Al1 Na1 P2 S3 Se3 (space group P1); HSE06+D3; theoretical bandgap 3.22 eV
In1 Mg13 Se7 Te7 (space group R3); HSEsol; theoretical bandgap 1.57 eV
Mn3Sn2S2 (space group R-3m); HSE06; theoretical bandgap 0.00 eV
Ba2 O6 Rb3 Ru1 (space group C2/m); HSE06; theoretical bandgap 2.91 eV
Mg2 Si1 (space group Fm-3m), under biaxial strain of +1.5% in the (110) plane; HSE06; theoretical bandgap 0.49 eV [experiment: unstrained Mg2 Si1 (antifluorite, Fm-3m): band gap 0.77 eV (0 K)]
Al7 O23 P5 (space group P1); HSE06; theoretical bandgap 7.18 eV
La2RuN3 (space group Immm); HSE06; theoretical bandgap 0.63 eV
C4H12Si (space group Pnma), under 4 GPa pressure; DD-r2SCANH; theoretical bandgap 9.85 eV
Pt2 S2 Se6 Sn1 Zr1 (space group Pm), (1+1) SL; r2SCAN+rVV10; theoretical bandgap 0.68 eV
HfNi2P2 (space group P-3m1); r2SCAN; theoretical bandgap 0.00 eV
Ag2HgGeS3Te (space group Cm), +3% biaxial strain in the (001) plane; optPBE-vdW; theoretical bandgap 0.00 eV
Sc13 Sn2 (space group P-1); r2SCAN; theoretical bandgap 0.00 eV